{"formula": "Fe4Co", "sg": "I4/m", "xc": "r2SCAN + spin-orbit coupling", "magnetic anisotropy constant [MJ/m³]": 0.28, "magnetic anisotropy energy [meV per magnetic atom]": 0.020, "magnetic anisotropy field [T]": 0.28, "magnetic hardness parameter": 0.24, "bound on the energy product [kJ/m³]": 501, "spin magnetisation [T]": 2.52}
{"formula": "V3Mo2Cr2", "sg": "C2/m", "xc": "r2SCAN + spin-orbit coupling", "magnetic anisotropy constant [MJ/m³]": 0.53, "magnetic anisotropy energy [meV per magnetic atom]": 0.063}
{"formula": "Zr5FePb3", "sg": "P63/mcm", "xc": "r2SCAN + spin-orbit coupling", "magnetic anisotropy constant [MJ/m³]": 0.49, "magnetic anisotropy energy [meV per magnetic atom]": 0.61, "spin magnetisation [T]": 0.06}
{"formula": "Hf4Fe3Cu", "sg": "P4/mmm", "xc": "r2SCAN + spin-orbit coupling", "magnetic anisotropy constant [MJ/m³]": -2.65, "magnetic anisotropy energy [meV per magnetic atom]": -0.70}
{"formula": "V2RuPt2", "sg": "C2/m", "xc": "r2SCAN + spin-orbit coupling", "magnetic anisotropy constant [MJ/m³]": 0.65, "magnetic anisotropy energy [meV per magnetic atom]": 0.14}
{"formula": "Zr4FeGa", "sg": "P4/mcc", "xc": "r2SCAN + spin-orbit coupling", "magnetic anisotropy constant [MJ/m³]": -0.70, "magnetic anisotropy energy [meV per magnetic atom]": -0.52, "spin magnetisation [T]": 0.11}
{"formula": "TaMnAl", "sg": "Imma", "xc": "r2SCAN + spin-orbit coupling", "magnetic anisotropy constant [MJ/m³]": 5.03}
{"formula": "Mn3GeN", "sg": "I4/mcm", "expt.": "saturation moment per atom = 0.158 μB (T4 tetragonal, approximate, extrapolated to 0 K and infinite field)", "xc": "r2SCAN + spin-orbit coupling", "magnetic anisotropy constant [MJ/m³]": 0.39, "magnetic anisotropy energy [meV per magnetic atom]": 0.051, "magnetic anisotropy field [T]": 1.6, "magnetic hardness parameter": 1.15, "bound on the energy product [kJ/m³]": 73, "spin magnetisation [T]": 0.61}
{"formula": "CaRh2Cu4", "sg": "I4/mmm", "xc": "r2SCAN + spin-orbit coupling", "magnetic anisotropy constant [MJ/m³]": -4.81, "magnetic anisotropy energy [meV per magnetic atom]": -1.5, "spin magnetisation [T]": 0.14}
{"formula": "C6H18Cl4MnN2", "sg": "P21/c", "xc": "r2SCAN + spin-orbit coupling", "magnetic anisotropy constant [MJ/m³]": 0.0050}
{"formula": "InAlVF6", "sg": "P312", "xc": "r2SCAN + spin-orbit coupling", "magnetic anisotropy constant [MJ/m³]": 0.040, "magnetic anisotropy energy [meV per magnetic atom]": 0.035, "spin magnetisation [T]": 0.25}
{"formula": "LaFeNiP2", "sg": "I-4m2", "xc": "r2SCAN + spin-orbit coupling", "magnetic anisotropy constant [MJ/m³]": -0.71, "magnetic anisotropy energy [meV per magnetic atom]": -0.36}
{"formula": "ordered LaCo2Ga0.5Al0.5", "sg": "P-3m1", "xc": "r2SCAN + spin-orbit coupling", "magnetic anisotropy constant [MJ/m³]": -1.24, "magnetic anisotropy energy [meV per magnetic atom]": -0.30, "spin magnetisation [T]": 0.45}
{"formula": "NiPt5", "sg": "Cmmm", "xc": "r2SCAN + spin-orbit coupling", "magnetic anisotropy constant [MJ/m³]": 1.93, "magnetic anisotropy energy [meV per magnetic atom]": 1.1}
{"formula": "Pd2Pt3Ag", "sg": "P-3m1", "xc": "r2SCAN + spin-orbit coupling", "magnetic anisotropy constant [MJ/m³]": -1.72, "magnetic anisotropy energy [meV per magnetic atom]": -0.33, "spin magnetisation [T]": 0.19}
{"formula": "Co5Rh", "sg": "C2/m", "xc": "r2SCAN + spin-orbit coupling", "magnetic anisotropy constant [MJ/m³]": 0.14, "magnetic anisotropy energy [meV per magnetic atom]": 0.013, "magnetic anisotropy field [T]": 0.20, "magnetic hardness parameter": 0.24, "bound on the energy product [kJ/m³]": 256, "spin magnetisation [T]": 1.80}